Computed values

Crystal & Space group & Theory & Result \\
\hline
Ca3Zn8In & R3m & DFT (r2SCAN) & unit cell volume (hexagonal axes, 36 atoms) 683.6 Å³ \\
C8H4N2S2 & P21/c & r2SCAN+rVV10 & unit cell volume (Z = 2) 364.2 Å³ \\